- Na2SrSiO4 (I-42m): HISS unit cell volume 207.2 Å³, number of atoms in the cell 16, volume per atom 12.95 Å³
- TaNbO5 (P2_1/m): r²SCAN unit cell volume 195.0 Å³, number of atoms in the cell 14, volume per atom 13.93 Å³
- Mg4H2O5 (P-3m1): PBE+D3(BJ) unit cell volume 94.71 Å³, number of atoms in the cell 11
- Cs4Au2SbP (Amm2): LDA unit cell volume 554.8 Å³, number of formula units Z 2
- HfZrPtSe6 (P3m1): rev-vdW-DF2 unit cell volume (Z = 1) 218.8 Å³, volume per atom 24.31 Å³
- LaBiO2Te (Cmcm): r2SCAN+rVV10 unit cell volume 420.4 Å³, number of formula units Z 4
- Ga2AlP3 (I-4m2): GGA-PBE unit cell volume 250.3 Å³, number of atoms in the cell 12, volume per atom 20.86 Å³
- Co5Pt (P2/m): PET-OMat-S (machine-learned potential) unit cell volume 70.98 Å³, number of formula units Z 1
- TmAgPo2 (P-42_1m): r2SCAN+rVV10 unit cell volume (8 atoms) 243.0 Å³, volume per atom 30.37 Å³
- NaIn2 (I4/mmm): PW91 unit cell volume (6 atoms) 163.2 Å³, volume per atom 27.20 Å³
- ZrI3 (P63/mcm): r2SCAN+rVV10 unit cell volume (8 atoms) 302.7 Å³
- ilmenite-type LiNbO3 (R-3): LDA unit cell volume (hexagonal axes) 318.1 Å³, number of formula units Z 6
- KHBr2 (I4/mcm): LDA unit cell volume (Z = 4) 391.3 Å³
- CdSnGe2O6 (C2/c): SevenNet-l3i5 (machine-learned potential) unit cell volume 591.7 Å³, number of atoms in the cell 40
- InSb (P4/mmm): LDA unit cell volume 52.48 Å³, number of atoms in the cell 2
- Tl2AgVO4 (C2/c): r2SCAN+U unit cell volume 655.0 Å³, number of formula units Z 4